trigonal Cl₆KSrTl in P312, trigonal by r²SCAN+D4 → mean electronic relative permittivity 2.731, long-wavelength refractive index (mean over directions) 1.653
Cu3In2RhO6 in C2/m by PBEsol (remark: doubtful) → mean electronic relative permittivity 7.170, long-wavelength refractive index (mean over directions) 2.678
orthorhombic AsNa₂O₈PSr₂ in Amm2, orthorhombic by r²SCAN+D3(BJ) → mean electronic relative permittivity 2.633, long-wavelength refractive index (mean over directions) 1.623
rhombohedral KRhTe₂ in R-3m, rhombohedral by PBEsol (remark: doubtful) → mean electronic relative permittivity 16.76, mean lattice thermal conductivity at 300 K 2.902 W/(m K), lattice thermal conductivity across the c axis at 300 K 3.623 W/(m K), lattice thermal conductivity along the c axis at 300 K 1.460 W/(m K), mean lattice thermal conductivity at 300 K with a single isotope of each element 2.927 W/(m K), long-wavelength refractive index (mean over directions) 4.094
rhombohedral Cl₆NaRb₂Tl in R-3, rhombohedral by PBEsol → mean electronic relative permittivity 3.086, long-wavelength refractive index (mean over directions) 1.757
orthorhombic Ca₃F₂Sn in Cmcm, orthorhombic, (001) plane strained biaxially by +0.8% by PBEsol (remark: doubtful) → mean electronic relative permittivity 10.83, long-wavelength refractive index (mean over directions) 3.291
cubic Cl₆Fr₂KSc in Fm-3m, cubic by AK13 → mean electronic relative permittivity 2.378, onset of strong absorption (10 per μm) 4.943 eV, reflectance at 589 nm 5.480 %, refractive index at 589 nm 1.611, extinction coefficient at 589 nm 0.000, refractive index at 193 nm 1.432